According to r2SCAN meta-GGA, Tl2Cd2TeO6 in C2/m has a m*<sub>h</sub> (2° off [10−1]) of 0.40 mₑ, a b-axis hole effective mass of 1.3 mₑ and a m*<sub>h</sub> (11° off [101]) of 3.3 mₑ.
According to r2SCAN meta-GGA, NdOSbZn in P4/nmm (remark: 4f moments left out) has a net magnetization of 0.0 μ_B/atom.